DFT results

At the r2SCAN+U+rVV10 level, KHgMnBr5 in C2/c shows a Mn quadrupolar coupling magnitude of 8.99 MHz and a highest Mn NQR frequency of 2.39 MHz.
At the r2SCAN meta-GGA level, Na2CaHfS4 in P2/m shows a Hf quadrupolar coupling magnitude of 1463 MHz and a highest Hf NQR frequency of 311 MHz.
According to r2SCAN meta-GGA, CrNiSb2 in P-3m1 has a Ni quadrupolar coupling magnitude of 5.39 MHz, a highest Ni NQR frequency of 2.70 MHz, an electric field gradient Vzz at Sb of 8.55 ×10²¹ V/m², an EFG asymmetry parameter η at the Sb site of 0.00, a Sb quadrupolar coupling magnitude of 112 MHz and a highest Sb NQR frequency of 33.7 MHz.
According to r2SCAN meta-GGA, BaRuVO6 in P312 has a Ru quadrupolar coupling magnitude of 16.0 MHz, a highest Ru NQR frequency of 4.79 MHz, an electric field gradient Vzz at V of 0.54 ×10²¹ V/m², an EFG asymmetry parameter η at the V site of 0.17, a V quadrupolar coupling magnitude of 0.681 MHz and a highest V NQR frequency of 0.145 MHz.
According to r2SCAN meta-GGA, VRu2Rh8 in C2/m has a Ru quadrupolar coupling magnitude of 17.4 MHz and a highest Ru NQR frequency of 4.99 MHz.
According to r2SCAN+rVV10, Fr2CuAsS4 in P-1 has an As quadrupolar coupling magnitude of 13.6 MHz and a highest As NQR frequency of 7.27 MHz.
At the r2SCAN meta-GGA level, NiCuSi in P63/mmc shows a Cu quadrupolar coupling magnitude of 5.83 MHz, a highest Cu NQR frequency of 2.92 MHz, an electric field gradient Vzz at Si of 2.96 ×10²¹ V/m² and an EFG asymmetry parameter η at the Si site of 0.00.
According to r2SCAN+rVV10, C9H13ClCuN2O3 in P21 has a Cl quadrupolar coupling magnitude of 21.0 MHz and a highest Cl NQR frequency of 10.7 MHz.
According to r2SCAN meta-GGA, LaRu3Ga2 in P6/mmm has a Ru quadrupolar coupling magnitude of 75.3 MHz, a highest Ru NQR frequency of 22.6 MHz, an electric field gradient Vzz at Ga of -10.6 ×10²¹ V/m², an EFG asymmetry parameter η at the Ga site of 0.00, a Ga quadrupolar coupling magnitude of 43.9 MHz and a highest Ga NQR frequency of 22.0 MHz.
According to r2SCAN meta-GGA, Sr2Ir2Cu in Immm has a Cu quadrupolar coupling magnitude of 28.4 MHz and a highest Cu NQR frequency of 14.9 MHz.
At the r2SCAN meta-GGA level, VRuAs in Pnma shows a Ru quadrupolar coupling magnitude of 27.1 MHz, a highest Ru NQR frequency of 8.12 MHz, an electric field gradient Vzz at As of 5.37 ×10²¹ V/m², an EFG asymmetry parameter η at the As site of 0.77, an As quadrupolar coupling magnitude of 40.4 MHz and a highest As NQR frequency of 22.1 MHz.
According to r2SCAN meta-GGA, NaIrIO6 in P312 has an I quadrupolar coupling magnitude of 183 MHz, a highest I NQR frequency of 54.7 MHz, an electric field gradient Vzz at O of -14.0 ×10²¹ V/m², an EFG asymmetry parameter η at the O site of 0.90, an O quadrupolar coupling magnitude of 8.66 MHz and a highest O NQR frequency of 2.33 MHz.